First-principles data

GeAs4Se7 in P-3m1
functional: optB86b-vdW
volume of the conventional unit cell (12 atoms): 275.0 Å³
volume per atom: 22.92 Å³

SrCaBe₄Al₄N₈ in No. 83
functional: r2SCAN
volume of the conventional unit cell: 176.6 Å³
number of formula units Z: 1

Rh₂SnAs in No. 11
functional: r2SCAN+rVV10
volume of the conventional unit cell: 135.1 Å³
number of formula units Z: 2
volume per atom: 16.89 Å³

LaOs₂Si₂ in No. 139
functional: MACE-MPA-0 (machine-learned potential)
volume of the conventional unit cell: 181.9 Å³
number of formula units Z: 2